DFT results

Heusler SnTiRu2, Ga at the Sn position, in the growth that favours it most | r²SCAN with HSE06 band edges (remark: Its formation energy is below zero at every Fermi level, so either the crystal takes up this defect in bulk, or a competing phase that would limit it isn't listed) | midgap formation energy -0.87 eV
ScSb3Te6 in R-3m, F at the Te position, site 9e at 0.5 0 0, in the growth that favours it most | r²SCAN+rVV10 with HSE06 band edges | midgap formation energy 1.81 eV
ordered CuInTe1.5S0.5 in C2, Mg at the Cu position, in the growth that favours it most | r²SCAN+rVV10 with HSE06 band edges | midgap formation energy 0.93 eV
CaSr2P2 in Ibam, C at the P position, in the growth that favours it most | r²SCAN+rVV10 with HSE06 band edges | midgap formation energy 2.57 eV
PtSiSb in Pbca, O at the Sb position, in the growth that favours it most | r²SCAN with HSE06 band edges | midgap formation energy 4.09 eV
BaTe2 in I4/mcm, Ba vacancy, in the growth that favours it most | r²SCAN+rVV10 with HSE06 band edges (remark: further charges may be stable) | midgap formation energy 0.47 eV
MgHgO2 in R-3m, Al on Mg's site, in equilibrium with the phases into which the crystal would decompose | r²SCAN with HSE06 band edges (remark: further charges may be stable) | midgap formation energy 0.16 eV
IrS2 in Pnma, P at the S position, site 4c at 0.26 0.25 0.68, in the growth that favours it most | r²SCAN with HSE06 band edges | midgap formation energy 0.44 eV